1. BaLaAgSe₂S in Cmcm, at 600 K: r2SCAN+rVV10 lattice contribution to the thermal conductivity parallel to a 1.3 W m⁻¹ K⁻¹, κ_ph ∥ b 0.70 W m⁻¹ K⁻¹, lattice thermal conductivity along [001] 0.96 W m⁻¹ K⁻¹
2. KNaEuNbO₅ in P4/nmm, at 300 K: DFT-r2SCAN lattice contribution to the thermal conductivity parallel to a 3.6 W m⁻¹ K⁻¹, κ_ph ∥ b 3.6 W m⁻¹ K⁻¹, lattice thermal conductivity along [001] 2.4 W m⁻¹ K⁻¹
3. sigma-Ta2Al in P42/mnm, at 300 K: DFT-r2SCAN (remark: metallic, and in good metals electrons carry most of the heat; the lattice part leaves out scattering by electrons, so may be too high) lattice thermal conductivity 22 W m⁻¹ K⁻¹, isotope-pure lattice thermal conductivity (LTC) 22 W m⁻¹ K⁻¹, lattice thermal conductivity at a crystallite size of 100 nm 10 W m⁻¹ K⁻¹, phononic thermal diffusivity 9.7 mm²/s, isochoric heat capacity per unit volume 2.25 MJ/(m³ K), specific-heat-weighted anharmonic phonon linewidth in percent of frequency 0.34 [expt.: thermal conductivity 11.1 W/(m K)]
4. lautite (CuAsS) in Pnma, at 300 K: DFT-r2SCAN lattice thermal conductivity 8.5 W m⁻¹ K⁻¹, isotope-pure lattice thermal conductivity (LTC) 8.6 W m⁻¹ K⁻¹, lattice thermal conductivity at a crystallite size of 100 nm 3.9 W m⁻¹ K⁻¹, phononic thermal diffusivity 4.3 mm²/s, isochoric heat capacity per unit volume 1.98 MJ/(m³ K), specific-heat-weighted anharmonic phonon linewidth in percent of frequency 2.2
5. Mg₂CdO₃ in Cc, at 600 K: DFT-r2SCAN lattice contribution to the thermal conductivity parallel to a 8.0 W m⁻¹ K⁻¹, κ_ph ∥ b 6.1 W m⁻¹ K⁻¹, lattice thermal conductivity along [001] 8.2 W m⁻¹ K⁻¹
6. Y₃AuO₆ in P1̄, at 300 K: DFT-r2SCAN lattice contribution to the thermal conductivity parallel to a 9.8 W m⁻¹ K⁻¹, κ_ph ∥ b 11 W m⁻¹ K⁻¹, lattice thermal conductivity along [001] 7.4 W m⁻¹ K⁻¹
7. Cs₂CoO₃ in Cmce, at 300 K: r2SCAN+U lattice thermal conductivity 1.1 W m⁻¹ K⁻¹, isotope-pure lattice thermal conductivity (LTC) 1.1 W m⁻¹ K⁻¹, lattice thermal conductivity at a crystallite size of 100 nm 0.85 W m⁻¹ K⁻¹, phononic thermal diffusivity 0.66 mm²/s, isochoric heat capacity per unit volume 1.63 MJ/(m³ K), specific-heat-weighted anharmonic phonon linewidth in percent of frequency 4.1
8. ScAgPo2 in P-3m1, at 300 K: r2SCAN+rVV10 lattice thermal conductivity 1.0 W m⁻¹ K⁻¹, isotope-pure lattice thermal conductivity (LTC) 1.0 W m⁻¹ K⁻¹, lattice thermal conductivity at a crystallite size of 100 nm 0.85 W m⁻¹ K⁻¹, phononic thermal diffusivity 0.71 mm²/s, isochoric heat capacity per unit volume 1.44 MJ/(m³ K), specific-heat-weighted anharmonic phonon linewidth in percent of frequency 6.2
9. K₂Se₃ in Cmc2₁, at 300 K: r2SCAN+rVV10 lattice thermal conductivity 0.80 W m⁻¹ K⁻¹, isotope-pure lattice thermal conductivity (LTC) 0.80 W m⁻¹ K⁻¹, lattice thermal conductivity at a crystallite size of 100 nm 0.66 W m⁻¹ K⁻¹, phononic thermal diffusivity 0.60 mm²/s, isochoric heat capacity per unit volume 1.34 MJ/(m³ K), specific-heat-weighted anharmonic phonon linewidth in percent of frequency 3.8
10. BaMg2Se3 in Immm, at 300 K: r2SCAN+rVV10 lattice thermal conductivity 2.4 W m⁻¹ K⁻¹, isotope-pure lattice thermal conductivity (LTC) 2.4 W m⁻¹ K⁻¹, lattice thermal conductivity at a crystallite size of 100 nm 1.8 W m⁻¹ K⁻¹, phononic thermal diffusivity 1.6 mm²/s, isochoric heat capacity per unit volume 1.50 MJ/(m³ K), specific-heat-weighted anharmonic phonon linewidth in percent of frequency 2.9
11. SmScO₃ in Pnma, at 600 K: DFT-r2SCAN lattice thermal conductivity 2.3 W m⁻¹ K⁻¹, isotope-pure lattice thermal conductivity (LTC) 2.3 W m⁻¹ K⁻¹, lattice thermal conductivity at a crystallite size of 100 nm 1.9 W m⁻¹ K⁻¹, phononic thermal diffusivity 0.75 mm²/s, isochoric heat capacity per unit volume 3.07 MJ/(m³ K), specific-heat-weighted anharmonic phonon linewidth in percent of frequency 6.0
12. RbY₂CuS₄ in Cmcm, at 600 K: DFT-r2SCAN lattice contribution to the thermal conductivity parallel to a 2.0 W m⁻¹ K⁻¹, κ_ph ∥ b 1.2 W m⁻¹ K⁻¹, lattice thermal conductivity along [001] 1.4 W m⁻¹ K⁻¹